Calculated properties

Within HSE06, Sn3GeO8 (P-4m2) (biaxially strained by -1% in the (110) plane) is found to have a calculated E_g (direct) of 3.525 eV.

ScMgPd4Ga2 (P4/mmm) was studied in r2SCAN, where its plasma frequency equals 6.17 eV, its rms Fermi velocity ⟨v_F²⟩^(1/2) equals 7.04 ×10⁵ m/s, its ρ_0λ product equals 9.39 ×10⁻¹⁶ Ω m², its minimum unscreened plasma frequency equals 5.39 eV, its plasma frequency along the direction where it is highest equals 6.52 eV and its ρ × λ (best axis) equals 8.80 ×10⁻¹⁶ Ω m².

rock-salt HfC (Fm-3m) was studied in LDA, where its volume equals 12.0 A^3/atom.

Within r2SCAN, MgPd2Au3 (P-1) is found to have a shortest Mg–Pd bond length of 2.74 Å, a shortest Mg–Au bond length of 2.78 Å and a shortest Pd–Au bond length of 2.80 Å.

Sc3ZrPt4 (I4/mmm) was studied in r2SCAN, where its optical dielectric constant (real part, 633 nm) equals -6.3 and its imaginary part of the dielectric function at 633 nm equals 8.1.

Ni5Zn3Ga2 (C2/m) was studied in r2SCAN, where its E_form equals -0.32 eV atom⁻¹.

Within r2SCAN, Bi2CuO4 (I4/mmm) is found to have an average spin moment m_s per Cu site including the moments it induces of 0.60 Bohr magnetons.

Within r2SCAN + SOC, Bi3SeS3 (P21/m) (remark: The undoped crystal's own electrons and holes change the coefficient by 10 μV/K or more up to 10²¹ per cm³ at 300 K, up to 10²¹ at 600 K and up to 10²¹ at 900 K, and the second set's often at heavier doping and lower temperature too. Those values, of which some even have their sign reversed, hang on the overlap, and on giving electrons and holes the same relaxation time. r2SCAN can close a real gap. HSE06 gives these bands no gap) is found to have an undoped electrical conductivity over relaxation time along the third principal axis at room temperature of 46 ×10¹⁸ per Ω m s, an undoped electrical conductivity over relaxation time along the third principal axis at 600 K of 43 ×10¹⁸ per Ω m s and an undoped electrical conductivity over relaxation time along the third principal axis at 900 K of 40 ×10¹⁸ per Ω m s.